{"compound": "triclinic TlSbS2", "method": "PBE+D3", "clamped-ion dielectric permittivity ε(∞)": 11.1, "measured": "electronic permittivity = 10.732 (300 K, refractive index dispersion)"}